Formula, Symmetry, Case, Method, Result
rhombohedral ZrNbO4, #166, uniaxial [0001] strain of +1%, DFT-r2SCAN, unit-cell parameter a 3.551 Å; unit-cell parameter c 17.57 Å; calculated density 6.445 g cm⁻³; mean nearest-neighbour distance 2.167 Å; minimum first-shell coordination distance d_min of O 2.162 Å; longest O–X distance (X = first-shell neighbor) 2.522 Å
tetragonal Au4In5Sn3, #121, -, DFT-r2SCAN, unit-cell parameter a 6.626 Å; unit-cell parameter c 13.25 Å; calculated density 9.808 g cm⁻³; mean nearest-neighbour distance 2.864 Å; Au–neighbour distance averaged over the 8 closest atoms 2.869 Å